Ti2ZnN (Cmcm) / r2SCAN / net magnetic moment: 0.00 μB per formula unit
AgZn3GaS5 (P1) / r2SCAN / magnetic moment per formula unit: 0.00 μB
Y4Ga3Te (Cmcm) / r2SCAN (remark: the magnetic order is undecided) / net moment: 0.87 μB/formula unit
Sc2HfB4O (R-3m) / r2SCAN / total spin moment: 0.00 μB/formula unit
La6LuIn (Fm-3m) / r2SCAN / magnetic moment: 0.00 μB/formula unit
TbThPd (P42/mcm) / r2SCAN (remark: 4f moments left out; the magnetic order is undecided) / total magnetic moment: 0.25 μB per formula unit
Rb3CuO2 (P21/c) / r²SCAN+U / total magnetic moment: 0.00 μB per formula unit
TiMoRe2 (Fm-3m) / PBE / magnetic moment per formula unit: 0.00 μB
TiMoN2 (Pnma) / PBEsol / magnetic moment: 0.00 μB per formula unit
zinc blende MnTe / r2SCAN / total magnetic moment per formula unit: 0.00 Bohr magnetons
BaTaRhO6 (P312) / r2SCAN (remark: other calculations of this phase find no net moment) / total magnetic moment per formula unit: 2.00 μB
Cu8Si (F-43m) / r2SCAN / net magnetic moment: 0.00 μB/formula unit
Ti2Pd3AgIn2 (Pn-3m) / r2SCAN / total magnetic moment per formula unit: 0.00 μB
Zr6Ti7B16 (R-3m) / r2SCAN / net magnetic moment: 0.00 μB/formula unit
Ca2YAl3Hf2O12 (I41/acd) / r2SCAN / magnetic moment per formula unit: 0.00 μB
Y5Si2Sb2 (Cmce) / r2SCAN / net magnetic moment: 0.00 μB/formula unit
Fe2CoB2 (P4/mbm) / HSE06 / magnetic moment per formula unit: 6.66 μB
PbAl2O(BO3)2 (R-3c) / r2SCAN / magnetic moment: 0.00 μB per formula unit
BaUN2 (P63/mmc) / PBE / total spin moment: 1.7 μB/formula unit
Rh2CoAs (I4/mmm) / r2SCAN (remark: another spin order may be lower) / magnetic moment per formula unit: 2.26 μB
ScVFe2 (P4/mmm) / r2SCAN / magnetic moment: 1.85 μB per formula unit
Tm2TiO5 (C2/c) / HSE06 (remark: 4f moments left out) / net magnetic moment: 0.00 μB/formula unit
WMo2B2 (Cmmm) / r2SCAN / total magnetic moment per formula unit: 0.00 Bohr magnetons
Li2Zn3F8 (C2/m) / r2SCAN / magnetic moment: 0.00 μB per formula unit